When interstitial H in K2NiF4-type Ca2SiO4 in I4/mmm is calculated with DD-RSH-CAM, the (−/+) defect level above the top of the valence band is 4.64 eV and the (−/+) defect level below the bottom of the conduction band is 3.28 eV.